r2SCAN+U run on Na4MgNi4O10 (No. 1) finished: electron mass (at 23° from the normal to the bc plane) = 1.4 m_e, electron mass (at 17° from b) = 2.0 m_e, electron mass (at 17° from c) = 3.7 m_e
DFT-r2SCAN run on TlEuW2O8 (No. 15) finished: electron mass (at 12° from the normal to the bc plane) = 7.8 m_e, electron mass (along b) = 16 m_e, electron mass (at 12° from c) = 27 m_e
DFT-r2SCAN run on hafnyl sulfate (No. 15) finished: electron mass (along a) = 0.86 m_e, electron mass (along b) = 18 m_e
DFT-r2SCAN run on TlBa2LaF8 (No. 119) finished: electron mass (in the ab plane) = 1.2 m_e, electron mass (along c) = 41 m_e
DFT-r2SCAN run on CsZnRhF6 (No. 74) finished: electron mass (along a) = 1.0 m_e, electron mass (along b) = 12 m_e, electron mass (along c) = 18 m_e
r2SCAN+rVV10 run on Ra2P2S6 (No. 14) finished: electron mass (at 9° from a) = 0.83 m_e, electron mass (along b) = 1.1 m_e, electron mass (at 9° from the normal to the ab plane) = 1.3 m_e
r2SCAN+rVV10 run on NaGeVS3 (P21/m) finished: electron mass (at 6° from the normal to the ab plane) = 2.6 m_e, electron mass (along b) = 3.5 m_e, electron mass (at 6° from a) = 15 m_e
r2SCAN+U+rVV10 run on Ti(HPO3)2 (P-3) finished: electron mass (in the ab plane) = 3.2 m_e
r2SCAN+U run on Sr2YNi2GaO7 (Ima2) finished: electron mass (along a) = 1.1 m_e, electron mass (along c) = 1.1 m_e, electron mass (along b) = 1.1 m_e
r2SCAN+rVV10 run on Mg2TeS (No. 122) finished: electron mass (in the ab plane) = 0.26 m_e, electron mass (along c) = 0.26 m_e
DFT-r2SCAN run on RaFe2OS2 (No. 59) finished: electron mass (along c) = 5.3 m_e, electron mass (along b) = 5.3 m_e, electron mass (along a) = 7.8 m_e
r2SCAN+rVV10 run on PtS6Br2 (P-1) finished: electron mass (at 16° from [1−10]) = 0.46 m_e, electron mass (at 12° from [11−1]) = 3.7 m_e, electron mass (at 22° from [101]) = 10 m_e
r2SCAN+U run on Mg30ZnCrO32 (No. 123) finished: electron mass (in the ab plane) = 23 m_e
DFT-r2SCAN run on CaPbBi2O6 (No. 146) finished: electron mass (in the ab plane) = 7.1 m_e, electron mass (along c) = 8.4 m_e
DFT-r2SCAN run on Y6MnSn2S14 (No. 143) finished: electron mass (in the ab plane) = 6.2 m_e, electron mass (along c) = 0.66 m_e
r2SCAN+rVV10 run on C16H15NO5 (No. 4) finished: electron mass (along a) = 2.4 m_e, electron mass (normal to the ab plane) = 40 m_e
DFT-r2SCAN run on SrMg3SnN4 (I41/a) finished: electron mass (in the ab plane) = 0.23 m_e, electron mass (along c) = 0.25 m_e
r2SCAN+U run on Cd2CoO4 (No. 14) finished: electron mass (at 19° from the normal to the ab plane) = 2.4 m_e, electron mass (along b) = 4.0 m_e, electron mass (at 19° from a) = 6.2 m_e
r2SCAN+U run on Ra3Fe3TaSi2O14 (No. 150) finished: electron mass (in the ab plane) = 18 m_e, electron mass (along c) = 8.2 m_e
r2SCAN+U+rVV10 run on Mn3PdO8 (No. 166) finished: electron mass (in the ab plane) = 0.90 m_e, electron mass (along c) = 1.9 m_e
DFT-r2SCAN run on anatase-type tin(IV) oxide finished: electron mass (in the ab plane) = 0.26 m_e, electron mass (along c) = 0.24 m_e [measured: SnO2 (P42/mnm): electron mass 0.3 m_e (in the basal plane, directional mass), electron mass 0.23 m_e (along c)]
r2SCAN+rVV10 run on CaReO4I (No. 12) finished: electron mass (along b) = 2.8 m_e, electron mass (at 5° from a) = 2.8 m_e, electron mass (at 5° from the normal to the ab plane) = 8.8 m_e
r2SCAN+rVV10 run on C18H28N4O8 (P-1) finished: electron mass (at 13° from c) = 3.2 m_e, electron mass (at 23° from [1−10]) = 5.2 m_e, electron mass (at 18° from [110]) = 10 m_e
DFT-r2SCAN run on Bi2PoO4Se (P4/mmm) finished: electron mass (in the ab plane) = 0.17 m_e, electron mass (along c) = 0.74 m_e